{"formula": "ZnAlCrS4", "sg": "Imma", "case": "at 600 K", "xc": "DFT (r2SCAN)", "lattice thermal conductivity (a) [W/(m K)]": 7.0, "lattice thermal conductivity (b) [W/(m K)]": 7.9, "lattice thermal conductivity (c) [W/(m K)]": 7.3}
{"formula": "SrCaTeSe", "sg": "R3m", "case": "at 300 K", "xc": "r²SCAN+rVV10", "lattice thermal conductivity (a) [W/(m K)]": 5.4, "lattice thermal conductivity (b) [W/(m K)]": 5.4, "lattice thermal conductivity (c) [W/(m K)]": 6.0}
{"formula": "Cr1 Ge1 Mn2 S6", "sg": "R3, rhombohedral", "case": "at 300 K", "xc": "DFT (r2SCAN)", "remark": "metallic, and in good metals electrons carry most of the heat; the lattice part leaves out scattering by electrons, so may be too high", "lattice thermal conductivity [W/(m K)]": 3.3, "isotopically pure lattice thermal conductivity [W/(m K)]": 3.3, "lattice thermal conductivity in 100 nm grains [W/(m K)]": 2.3, "lattice thermal diffusivity [mm²/s]": 1.6, "isochoric heat capacity [MJ/(m³ K)]": 2.10, "heat capacity weighted anharmonic linewidth percent of frequency": 2.0}
{"formula": "K1 O2 Y1", "sg": "R-3m, rhombohedral", "case": "at 300 K", "xc": "DFT (r2SCAN)", "lattice thermal conductivity (a) [W/(m K)]": 11, "lattice thermal conductivity (b) [W/(m K)]": 11, "lattice thermal conductivity (c) [W/(m K)]": 4.7}
{"formula": "Cr4 Cu1 Ga1 Se8", "sg": "F-43m, cubic", "case": "at 300 K", "xc": "DFT (r2SCAN)", "lattice thermal conductivity [W/(m K)]": 10, "isotopically pure lattice thermal conductivity [W/(m K)]": 10, "lattice thermal conductivity in 100 nm grains [W/(m K)]": 4.8, "lattice thermal diffusivity [mm²/s]": 5.4, "isochoric heat capacity [MJ/(m³ K)]": 1.87, "heat capacity weighted anharmonic linewidth percent of frequency": 0.78}
{"formula": "alpha-gadolinium disilicate", "case": "at 600 K", "xc": "DFT (r2SCAN)", "lattice thermal conductivity (a) [W/(m K)]": 1.2, "lattice thermal conductivity (b) [W/(m K)]": 1.2, "lattice thermal conductivity (c) [W/(m K)]": 1.2}
{"formula": "dolomite-type MnSn(BO3)2", "case": "at 600 K", "xc": "r²SCAN+U", "lattice thermal conductivity (a) [W/(m K)]": 6.1, "lattice thermal conductivity (b) [W/(m K)]": 6.1, "lattice thermal conductivity (c) [W/(m K)]": 3.9}
{"formula": "scheelite calcium tungsten oxide", "case": "at 300 K", "xc": "DFT (r2SCAN)", "lattice thermal conductivity (a) [W/(m K)]": 2.9, "lattice thermal conductivity (b) [W/(m K)]": 2.9, "lattice thermal conductivity (c) [W/(m K)]": 2.6, "experiment": "thermal conductivity = 4.6 W/(m K) (single crystal)"}
{"formula": "F6 In1 Pt1", "sg": "P-1, triclinic", "case": "at 300 K", "xc": "DFT (r2SCAN)", "lattice thermal conductivity (a) [W/(m K)]": 3.9, "lattice thermal conductivity (b) [W/(m K)]": 5.5, "lattice thermal conductivity (c) [W/(m K)]": 7.1}
{"formula": "titanium(III) oxybromide", "sg": "Pmmn, orthorhombic", "case": "at 300 K", "xc": "r²SCAN+U+rVV10", "lattice thermal conductivity (a) [W/(m K)]": 12, "lattice thermal conductivity (b) [W/(m K)]": 15, "lattice thermal conductivity (c) [W/(m K)]": 1.3}
{"formula": "GeS2", "sg": "Ibam", "case": "at 300 K", "xc": "r²SCAN+rVV10", "lattice thermal conductivity (a) [W/(m K)]": 0.85, "lattice thermal conductivity (b) [W/(m K)]": 1.1, "lattice thermal conductivity (c) [W/(m K)]": 18}
{"formula": "B3 Ca4 Ho1 O10", "sg": "Cm, monoclinic", "case": "at 300 K", "xc": "DFT (r2SCAN)", "lattice thermal conductivity (a) [W/(m K)]": 1.5}